DFT results

[HSE] TiNbSb (space group P4/nmm): ΔEf = -0.42 eV atom⁻¹